DFT results

Formula & Space group & Functional & Result \\
\hline
Ge & Cmcm & PET-MAD-S 1.6 (machine-learned potential) & unit-cell volume 184.3 Å³; number of atoms in the cell 8 \\
LuThAl$_6$ & P$\bar{6}$m2 & r2SCAN & unit-cell volume 160.1 Å³; number of formula units Z 1 \\